Simulation summary

Crystal, Symmetry, Functional, Electronic contribution to the dielectric constant as entered in AMSET
Ag₂MgSiSe₄, "I4̄2m, No. 121", perturbation theory (r2SCAN), 6.2
Sb₂Te₂S, "R3̄m, No. 166", perturbation theory (r2SCAN), 23.5
Ba₂SiTe₄, "P2₁/m, No. 11", perturbation theory (r2SCAN), 6.5